{"formula": "Ni2InSi", "sg": "P6_3/mmc, no. 194", "xc": "r2SCAN", "atomic volume [Å^3/atom]": 14}